Computed values

1. B2 ThTe: PBEsol with the coupling to phonons, with spin-orbit coupling Sommerfeld constant γ calculated with spin-orbit interaction 2.31 mJ/(mol K²)